DFT results

HSE06 with spin-orbit coupling where it matters, averaged at 300 K, over all directions run on ordered W0.5Mo0.5S4 [Amm2], carriers: holes finished: mean hole mass in HSE06 = 1.15 mₑ